First-principles data

- Ag4 La1 Mg5 (No. 123): r²SCAN imaginary dielectric function ε2 (interband only) at 0.5 eV 123, imaginary dielectric function ε2 (interband only) at 0.75 eV 53, imaginary dielectric function ε2 (interband only) at 1 eV 28, imaginary dielectric function ε2 (interband only) at 1.25 eV 27, imaginary dielectric function ε2 (interband only) at 1.5 eV 28, imaginary dielectric function ε2 (interband only) at 2 eV 17
- TiNbMoAl (F-43m): r²SCAN imaginary dielectric function ε2 (interband only) at 3 eV 25, imaginary dielectric function ε2 (interband only) at 5 eV 10
- Ir1 Pd1 Si2 (No. 26): r²SCAN imaginary dielectric function ε2 (interband only) at 3 eV 17, imaginary dielectric function ε2 (interband only) at 5 eV 10
- In1 O1 Sc3 (No. 74): r²SCAN imaginary dielectric function ε2 (interband only) at 3 eV 9.5, imaginary dielectric function ε2 (interband only) at 5 eV 7.9
- Ca1 Cu4 La1 (No. 71): r²SCAN imaginary dielectric function ε2 (interband only) at 3 eV 9.5, imaginary dielectric function ε2 (interband only) at 5 eV 4.4
- Au1 S2 Sc6 Se3 (No. 12): r²SCAN imaginary dielectric function ε2 (interband only) at 3 eV 3.0, imaginary dielectric function ε2 (interband only) at 5 eV 8.1
- Pd1 Ru2 Sc3 (No. 123): r²SCAN imaginary dielectric function ε2 (interband only) at 0.5 eV 76, imaginary dielectric function ε2 (interband only) at 0.75 eV 34, imaginary dielectric function ε2 (interband only) at 1 eV 27, imaginary dielectric function ε2 (interband only) at 1.25 eV 23, imaginary dielectric function ε2 (interband only) at 1.5 eV 19, imaginary dielectric function ε2 (interband only) at 2 eV 13
- B2 Ru5 Ta2 Zn1 (No. 127): r²SCAN imaginary dielectric function ε2 (interband only) at 0.5 eV 35, imaginary dielectric function ε2 (interband only) at 0.75 eV 18, imaginary dielectric function ε2 (interband only) at 1 eV 19, imaginary dielectric function ε2 (interband only) at 1.25 eV 20, imaginary dielectric function ε2 (interband only) at 1.5 eV 22, imaginary dielectric function ε2 (interband only) at 2 eV 25
- Hg3 Zr5 (No. 123): r²SCAN imaginary dielectric function ε2 (interband only) at 0.5 eV 58, imaginary dielectric function ε2 (interband only) at 0.75 eV 37, imaginary dielectric function ε2 (interband only) at 1 eV 34, imaginary dielectric function ε2 (interband only) at 1.25 eV 27, imaginary dielectric function ε2 (interband only) at 1.5 eV 25, imaginary dielectric function ε2 (interband only) at 2 eV 19
- La3Rh2PdSn3 (P-62m): r²SCAN imaginary dielectric function ε2 (interband only) at 3 eV 17, imaginary dielectric function ε2 (interband only) at 5 eV 9.2
- Al1 Cr1 Fe1 Mn1 (No. 160): r²SCAN imaginary dielectric function ε2 (interband only) at 0.5 eV 67, imaginary dielectric function ε2 (interband only) at 0.75 eV 54, imaginary dielectric function ε2 (interband only) at 1 eV 39, imaginary dielectric function ε2 (interband only) at 1.25 eV 34, imaginary dielectric function ε2 (interband only) at 1.5 eV 28, imaginary dielectric function ε2 (interband only) at 2 eV 26
- C6 Ta1 Ti5 (No. 12): r²SCAN imaginary dielectric function ε2 (interband only) at 3 eV 21, imaginary dielectric function ε2 (interband only) at 5 eV 11
- Ir1 Mg2 P1 (No. 38): r²SCAN imaginary dielectric function ε2 (interband only) at 3 eV 11, imaginary dielectric function ε2 (interband only) at 5 eV 4.8
- Al2 Mg1 Sr1 Zn1 (No. 44): r²SCAN imaginary dielectric function ε2 (interband only) at 3 eV 17, imaginary dielectric function ε2 (interband only) at 5 eV 3.4
- Pd2 Zn1 (No. 164): r²SCAN imaginary dielectric function ε2 (interband only) at 3 eV 10, imaginary dielectric function ε2 (interband only) at 5 eV 5.0
- Cr1 Mn2 Ru1 (No. 225): r²SCAN imaginary dielectric function ε2 (interband only) at 3 eV 27, imaginary dielectric function ε2 (interband only) at 5 eV 11
- Au2 Mg4 Sr1 (No. 136): r²SCAN imaginary dielectric function ε2 (interband only) at 3 eV 5.4, imaginary dielectric function ε2 (interband only) at 5 eV 2.7
- Fe1 Mn3 (No. 123): r²SCAN imaginary dielectric function ε2 (interband only) at 0.5 eV 28, imaginary dielectric function ε2 (interband only) at 0.75 eV 22, imaginary dielectric function ε2 (interband only) at 1 eV 26, imaginary dielectric function ε2 (interband only) at 1.25 eV 34, imaginary dielectric function ε2 (interband only) at 1.5 eV 43, imaginary dielectric function ε2 (interband only) at 2 eV 34
- Ga10 Ni1 Sr3 (No. 47): r²SCAN imaginary dielectric function ε2 (interband only) at 0.5 eV 55, imaginary dielectric function ε2 (interband only) at 0.75 eV 35, imaginary dielectric function ε2 (interband only) at 1 eV 27, imaginary dielectric function ε2 (interband only) at 1.25 eV 22, imaginary dielectric function ε2 (interband only) at 1.5 eV 20, imaginary dielectric function ε2 (interband only) at 2 eV 20
- Rh3PtIn4 (I4/mmm): r²SCAN imaginary dielectric function ε2 (interband only) at 3 eV 10, imaginary dielectric function ε2 (interband only) at 5 eV 9.0
- Mg2 Pd5 Si2 Zn1 (No. 127): r²SCAN imaginary dielectric function ε2 (interband only) at 0.5 eV 90, imaginary dielectric function ε2 (interband only) at 0.75 eV 48, imaginary dielectric function ε2 (interband only) at 1 eV 34, imaginary dielectric function ε2 (interband only) at 1.25 eV 28, imaginary dielectric function ε2 (interband only) at 1.5 eV 17, imaginary dielectric function ε2 (interband only) at 2 eV 9.5
- Au1 Ga5 La1 (No. 123): r²SCAN imaginary dielectric function ε2 (interband only) at 0.5 eV 75, imaginary dielectric function ε2 (interband only) at 0.75 eV 57, imaginary dielectric function ε2 (interband only) at 1 eV 51, imaginary dielectric function ε2 (interband only) at 1.25 eV 34, imaginary dielectric function ε2 (interband only) at 1.5 eV 29, imaginary dielectric function ε2 (interband only) at 2 eV 31
- Ga2 Ru2 Zn1 (No. 127): r²SCAN imaginary dielectric function ε2 (interband only) at 3 eV 12, imaginary dielectric function ε2 (interband only) at 5 eV 8.2
- Ga5 Mg1 O8 (No. 216): r²SCAN imaginary dielectric function ε2 (interband only) at 0.5 eV 0.00, imaginary dielectric function ε2 (interband only) at 0.75 eV 0.00, imaginary dielectric function ε2 (interband only) at 1 eV 0.00, imaginary dielectric function ε2 (interband only) at 1.25 eV 0.50, imaginary dielectric function ε2 (interband only) at 1.5 eV 3.9, imaginary dielectric function ε2 (interband only) at 2 eV 1.5
- Ho1 Zn3 (No. 62): r²SCAN imaginary dielectric function ε2 (interband only) at 3 eV 15, imaginary dielectric function ε2 (interband only) at 5 eV 7.2
- C2 Hf1 Sb2 Ti3 (No. 156): r²SCAN imaginary dielectric function ε2 (interband only) at 0.5 eV 48, imaginary dielectric function ε2 (interband only) at 0.75 eV 35, imaginary dielectric function ε2 (interband only) at 1 eV 31, imaginary dielectric function ε2 (interband only) at 1.25 eV 30, imaginary dielectric function ε2 (interband only) at 1.5 eV 23, imaginary dielectric function ε2 (interband only) at 2 eV 19
- N2 Ti1 W1 (No. 123): r²SCAN imaginary dielectric function ε2 (interband only) at 0.5 eV 98, imaginary dielectric function ε2 (interband only) at 0.75 eV 52, imaginary dielectric function ε2 (interband only) at 1 eV 28, imaginary dielectric function ε2 (interband only) at 1.25 eV 17, imaginary dielectric function ε2 (interband only) at 1.5 eV 13, imaginary dielectric function ε2 (interband only) at 2 eV 5.8
- Ag1 Ba2 In4 Zn3 (No. 115): r²SCAN imaginary dielectric function ε2 (interband only) at 0.5 eV 51, imaginary dielectric function ε2 (interband only) at 0.75 eV 31, imaginary dielectric function ε2 (interband only) at 1 eV 25, imaginary dielectric function ε2 (interband only) at 1.25 eV 22, imaginary dielectric function ε2 (interband only) at 1.5 eV 23, imaginary dielectric function ε2 (interband only) at 2 eV 16
- Ca1 Ni2 Sn1 (No. 51): r²SCAN imaginary dielectric function ε2 (interband only) at 0.5 eV 75, imaginary dielectric function ε2 (interband only) at 0.75 eV 55, imaginary dielectric function ε2 (interband only) at 1 eV 33, imaginary dielectric function ε2 (interband only) at 1.25 eV 22, imaginary dielectric function ε2 (interband only) at 1.5 eV 18, imaginary dielectric function ε2 (interband only) at 2 eV 13
- Mg2Rh4GaGe (P4/mmm): r²SCAN imaginary dielectric function ε2 (interband only) at 0.5 eV 16, imaginary dielectric function ε2 (interband only) at 0.75 eV 17, imaginary dielectric function ε2 (interband only) at 1 eV 20, imaginary dielectric function ε2 (interband only) at 1.25 eV 24, imaginary dielectric function ε2 (interband only) at 1.5 eV 23, imaginary dielectric function ε2 (interband only) at 2 eV 18
- Ge1 Mn3 Si2 Ti3 (No. 189): r²SCAN imaginary dielectric function ε2 (interband only) at 0.5 eV 36, imaginary dielectric function ε2 (interband only) at 0.75 eV 37, imaginary dielectric function ε2 (interband only) at 1 eV 28, imaginary dielectric function ε2 (interband only) at 1.25 eV 26, imaginary dielectric function ε2 (interband only) at 1.5 eV 26, imaginary dielectric function ε2 (interband only) at 2 eV 24
- Ca3 Sn12 Y1 (No. 123): r²SCAN imaginary dielectric function ε2 (interband only) at 0.5 eV 139, imaginary dielectric function ε2 (interband only) at 0.75 eV 113, imaginary dielectric function ε2 (interband only) at 1 eV 83, imaginary dielectric function ε2 (interband only) at 1.25 eV 50, imaginary dielectric function ε2 (interband only) at 1.5 eV 39, imaginary dielectric function ε2 (interband only) at 2 eV 20